Rb2Pd3S4 (Fmmm) (at 600 K) was studied in r2SCAN, where its 50% thermal conductivity accumulation frequency at 100 nm grain size equals 92 cm-1 and its 90% thermal conductivity accumulation frequency at 100 nm grain size equals 159 cm-1.
Tl2RbHCl4 (Fmm2) was studied in r2SCAN+rVV10 shifted to the HSE06 gap, where its refractive index in the long-wavelength limit equals 1.82, its high-frequency dielectric constant equals 3.31, its index of refraction n for 589 nm light equals 1.88, its long-wavelength birefringence equals 0.171, its double refraction for 589 nm light equals 0.198 and its Abbe number (ν_d) equals 19.
Mg4HfIn5 (P4/mmm) was studied in r2SCAN, where its free-carrier plasma frequency equals 5.87 eV, its √⟨v_F²⟩ equals 8.25 ×10⁵ m/s, its ρ_0λ product equals 12.8 ×10⁻¹⁶ Ω m², its ħω_p,min equals 4.65 eV, its ω_p,max equals 6.40 eV and its product of bulk resistivity and mean free path (ρ_0λ) along the optimal axis equals 11.2 ×10⁻¹⁶ Ω m².
Within revPBE+D3, alpha-MnMoO4 (C2/m) (remark: D3 may have made this false) is found to have a formation enthalpy of -1.82 eV/atom. Experiment gives it a formation enthalpy of -284.8 kcal/mol (298 K, solution calorimetry).
MnHfSe4 (P2/m) was studied in r2SCAN+rVV10, where its largest magnetic moment from the spin density integrated over an atomic sphere equals 3.28 μ_B.
AlNiZnHf (P63mc) was studied in PBEsol, where its room-temperature resistivity equals 49.2 μΩ·cm.
Within r2SCAN+U, the WCrLaCaO6 (10-1) surface (Pc) (terminated by half a plane of O, with O, CaLaCrW, O, 2 O and 2 O beneath, from the bulk band edges) is found to have a conduction band minimum below the vacuum level of 2.72 eV.
MgGePAs (I212121) was studied in PBEsol (remark: doubtful), where its static ε_r equals 13.2.